[SevenNet-0 (machine-learned potential)] Sr2HfSnS6 in P4mm, #99: volume of the unit cell (10 atoms) = 270.5 Å³, volume per atom = 27.05 Å³
[PET-OMAD-S (machine-learned potential)] Mo2SnC in R3m, #160: volume of the unit cell (hexagonal axes, 12 atoms) = 173.2 Å³
[HISS] Hf3Fe in Pm-3n, #223 (remark: not the ground state): volume of the unit cell (Z = 2) = 163.0 Å³
[r2SCAN+D3(BJ)-ATM] NaPdPS4 in I4/mcm, #140: volume of the unit cell (Z = 4) = 643.8 Å³
[PBEsol] CuFeV2O7 in C2: volume of the unit cell (Z = 2) = 257.3 Å³
[PBEsol] Cd2In3MnS8 in R-3m: volume of the unit cell (hexagonal axes, Z = 3) = 916.4 Å³
[EAM (force field)] FeCoPt in Pnma, #62: volume of the unit cell (Z = 4) = 143.3 Å³
[r2SCAN] Ta2CrB2 in P4/mbm, #127: volume of the unit cell = 112.8 Å³, number of atoms in the cell = 10, volume per atom = 11.28 Å³
[PBE] Mg4H3F5 in Imm2, #44: volume of the unit cell (Z = 2) = 263.2 Å³
[SCAN+rVV10] W2AuAl in I4/mmm, #139: volume of the unit cell (Z = 2) = 122.9 Å³
[PBEsol] MnCoZn4 in Immm, #71: volume of the unit cell = 152.8 Å³, number of atoms in the cell = 12
[PET-MAD-S 1.6 (machine-learned potential)] ordered In0.5Al0.5P in P3m1, #156: volume of the unit cell = 92.15 Å³, number of atoms in the cell = 4, volume per atom = 23.04 Å³
[PET-OMat-S (machine-learned potential)] HfSnC2 in P-4m2, #115: volume of the unit cell = 65.76 Å³, number of formula units Z = 1
[r2SCAN] Hf2BC in Amm2: volume of the unit cell = 97.16 Å³, number of atoms in the cell = 8, volume per atom = 12.15 Å³
[r2SCAN+U] BaCe2ThO6 in P-3m1, #164: volume of the unit cell (10 atoms) = 165.5 Å³
[r2SCAN+U+rVV10] Tl2MnF5·H2O in Cmcm, #63: volume of the unit cell = 605.0 Å³, number of atoms in the cell = 44, volume per atom = 13.75 Å³